* wurtzstannite Cu2HgGeS4, Li on the Hg site (Li_Hg): HSE06 (0/-1) charge transition level above the VBM 0.05 eV, (0/-1) charge transition level below the CBM 1.13 eV
* SiO2 (silicon(IV) oxide) in P6_322, No. 182, valence-band holes: HSE06+SOC maximum PF/τ at 300 K 19 ×10¹⁰ W/(m K² s)
* SnI2 (stannous iodide) in C2/m, No. 12, (001) facet, I termination above Sn, from the bulk band edges: r²SCAN+rVV10 surface electron affinity 3.8 eV
* PtSTe on GaSe: r²SCAN+rVV10 with HSE06 band edges band offset CBM(PtSTe) − CBM(GaSe) -0.385 eV
* CoAsO4 in P2/m, No. 10: G0W0+BSE energy of the first bright exciton 4.034 eV
* Mo8AlSi15 in P4mm, No. 99: r2SCAN total magnetic moment per atom 0.0 μ_B/atom
* PtAgAu2 in P4/mmm, No. 123: r2SCAN Pt 5d partial density of states at the Fermi level per eV per Pt atom 0.56, Ag 4d partial density of states at the Fermi level per eV per Ag atom 0.038, Au 5d partial density of states at the Fermi level per eV per Au atom 0.14
* monoclinic TaNi3: r2SCAN Drude plasma energy ħΩ_p 2.74 eV, Fermi-surface rms average of vF 2.80 ×10⁵ m/s, ρλ 20.9 ×10⁻¹⁶ Ω m², ωp,min 2.11 eV, maximum Drude plasma frequency 3.40 eV, ρλ along the most favorable axis 13.9 ×10⁻¹⁶ Ω m²